Calculated properties

Compound	Symmetry	Method	Result
Co4Mn3Hf	Im-3m	DFT (r2SCAN)	volume of the conventional unit cell 202.1 Å³; number of formula units Z 2; volume per atom 12.63 Å³
rock-salt CsBr	-	DFT (PBE)	conventional cell volume 403.0 Å³; number of formula units Z 4
NbTiSr2O6	P4/mmm	DFT (PBE)	unit cell volume 128.4 Å³; number of formula units Z 1; volume per atom 12.84 Å³
MgAs4	P4_12_12	DFT (r2SCAN)	unit cell volume 469.6 Å³; number of formula units Z 4; volume per atom 23.48 Å³
ScNiCuAl	F-43m	DFT (r2SCAN)	conventional cell volume (16 atoms) 225.4 Å³
Zr2SrBaSe6	P-6m2	DFT (PBEsol)	volume of the conventional unit cell 268.4 Å³; number of formula units Z 1
LiSr2AlC4N8	Pbcn	r2SCANh	volume of the conventional unit cell 832.0 Å³; number of atoms in the cell 64; volume per atom 13.00 Å³
Mg2Ag2SiO5	Cc	DFT (r2SCAN)	unit cell volume 2040 Å³; number of formula units Z 16; volume per atom 12.75 Å³